formula, space group, functional, remark, result, experiment
amorphous Si0.81Al0.12B0.07O1.9, -, r²SCAN with HSE06's shift, a learned potential made the glass, theoretical Tauc gap 7.408 eV; index of refraction at 633 nm 1.455, -
chalcopyrite CdGeAs2, -, r²SCAN+D3, -, bulk modulus B0 64 GPa, bulk modulus 70 GPa
Ti4Ru3Cu, Pmmm, DFT-r2SCAN, -, lowest zone-center optical phonon frequency (negative if imaginary) 74.75 cm^-1, -
AuSb2As, "Cm, No. 8", DFT-r2SCAN, -, theoretical bandgap energy 0.0 eV, -